Simulation summary

We ran Meep, on r2SCAN on Sc4Mg3Al in P4/mmm and found that its contrast of the mask's dense lines is 91.8 % and its mask's difference in best focus between two pitches is 14.4 nm.
When the (10-1) Cs2RbGaOS2 surface in P21/c is calculated with r²SCAN, the surface energy is 0.25 J/m².
We ran r2SCAN with spin-orbit coupling on CuAlSeS in I212121 and found that its spin splitting at the conduction edge in r2SCAN is 0.000 meV, its linear coefficient of the conduction edge's spin splitting in r2SCAN is 0.03 eV Å, its share of Rashba's pattern in the conduction edge's spins in r2SCAN is 0.00 % and its valley splitting of the valence edge in r2SCAN is 0.000 meV.
We ran r2SCAN+U+rVV10 on KCoI3 in P63/mmc and found that its energy above hull is 71 meV/atom, its density is 4.42 g/cm³ and its formation energy with spin-orbit coupling is -0.761 eV/atom.
When Pb2ZrO4 in I4/mmm is calculated with LAK (remark: doubtful), the hole mass (harmonic mean over directions) is 0.573 m_e.
We ran r²SCAN on VWMo in I4mm and found that its volume is 14.8 Å³ per atom.
We ran TM on Ba2SrSeO6 in Fm-3m and found that its volume is 14.7 Å³ per atom.
When LiSrAl3N4 in P-1 is calculated with r²SCAN, the lattice constant a is 5.835 Å, the lattice constant b is 7.471 Å, the lattice constant c is 9.914 Å, the cell angle α is 83.62 degrees and the cell angle β is 76.82 degrees.